DFT results

formula & space group & system & observed & functional & result \\
\hline
CoInTiS$_3$ & P2$_1$/m, No. 11 & - & - & DFT (r2SCAN) & m* of holes at 2° from the normal to (100) 1.7 mₑ; hole eff. mass (b direction) 2.3 mₑ; valence-band hole effective mass at an angle of 2° to c 7.5 mₑ \\
UAsSe & P4/nmm, No. 129 & - & band gap 0 eV (PbFCl type, metallic, no gap) & DFT (r2SCAN) & calculated energy band gap 0.00 eV \\
Tl$_4$CdU$_3$O$_{12}$ & Im-3m, No. 229 & - & - & DFT (r2SCAN) & energy above the ground-state hull 0.0 meV atom⁻¹; cohesive energy per atom 5.39 eV per atom; density 9.46 g/cc; ΔE$_f$ with SOC -2.393 eV per atom \\
Cu$_3$PSe$_4$ & I-42m, No. 121 & temperature: 300 & - & DFT (r2SCAN) & highest principal lattice thermal conductivity (LTC) at 300 K from an r2SCAN phonon BTE calculation 3.30 W m-1 K-1; r2SCAN-BTE orientationally averaged lattice thermal conductivity at 300 K in the isotopically pure limit 3.25 W m-1 K-1; relative weight of four-phonon processes in the scattering of heat-conducting phonons at 300 K (r2SCAN Boltzmann transport) 15.8 %; phonon mean-free-path at a normalised accumulated thermal conductivity of 0.5 at 300 K (Peierls–Boltzmann equation, r²SCAN) 96.9 nm; aa component of the lattice thermal conductivity tensor at 300 K (BTE with r2SCAN force constants) 3.30 W m-1 K-1; b-axis lattice thermal conductivity at 300 K from the Boltzmann transport equation with r2SCAN 3.30 W m-1 K-1 \\
Br$_2$Cl & Cmcm, No. 63 & - & - & r2SCAN+rVV10 & calculated energy band gap 0.00 eV \\
TaCrGaC & P-3m1, No. 164 & - & - & DFT (r2SCAN) & calculated band gap in the presence of spin-orbit coupling 0.00 eV \\
RuZnSn$_4$ & I4/mcm, No. 140 & neutral zinc on the ruthenium site (ZnRu), 24-site supercell & - & HSE03 & density of states N(E) averaged over approximately E$_F$ ± 0.4 eV 0.372 states/eV per atom \\
BaLaCuSe$_2$S & Cmcm, No. 63 & - & - & r2SCAN+rVV10 & electric field gradient (EFG) V$_{zz}$ at selenium nuclei 11.6 ×10²¹ V/m²; (V$_{xx}$ − V$_{yy}$)/V$_{zz}$ at the Se site 0.25; electric field gradient (EFG) V$_{zz}$ at sulfur nuclei 6.38 ×10²¹ V/m²; (V$_{xx}$ − V$_{yy}$)/V$_{zz}$ at the S site 0.80; magnitude of e²qQ/h at the S site 10.7 MHz; highest-frequency S NQR line 5.90 MHz \\
MgV$_2$Ir$_3$Sb$_3$ & Cc, No. 9 & - & - & DFT (r2SCAN) & closest V–Ir contact distance 2.50 Å; closest Ir–Sb contact distance 2.58 Å; closest Mg–Ir contact distance 2.74 Å \\
Sr$_2$Sn$_2$As$_2$P & C2/m, No. 12 & - & - & r2SCAN+rVV10 & absorptive part of the interband relative permittivity at 3 eV 13; absorptive part of the interband relative permittivity at 5 eV 7.5 \\
Y$_2$PdPtAl$_4$ & Amm2, No. 38 & - & - & DFT (r2SCAN) & width of the hyperbolic region 0.00 eV; mean ε2 over 800–2500 nm (interband only, no Drude term) 24 \\
MnNiZn & Imm2, No. 44 & - & - & DFT (r2SCAN) & local magnetic moment on Mn 3.72 Bohr magnetons; local magnetic moment on Ni 0.63 Bohr magnetons; local magnetic moment on Zn -0.03 Bohr magnetons \\